## As₂BaNi₂O₈ (R3̄, #148)
r2SCAN+U results
electron effective mass for density of states calculations: 0.43 mₑ
NC (300 K): 7.1e+18 per cm³
ΔE to next CB (same spin): 0.46 eV
hole effective mass: 6.3 mₑ
hole density-of-states effective mass: 5.5 mₑ
VB effective density of states at 300 K: 3.2e+20 per cm³

## As₂BaGe₂ (P4₂mc, #105), valence-band holes
HSE06 + SOC results
max. power factor/τ (T = 300 K): 2.0 ×10¹⁰ W/(m K² s)
max. power factor/τ (T = 600 K): 5.5 ×10¹⁰ W/(m K² s)
max. power factor/τ (T = 900 K): 9.7 ×10¹⁰ W/(m K² s)